{"compound": "PuAu2Zn", "space_group": "R-3m", "method": "r²SCAN", "unit cell volume (hexagonal axes) [Å³]": 249.6, "number of formula units Z": 3, "volume per atom [Å³]": 20.80}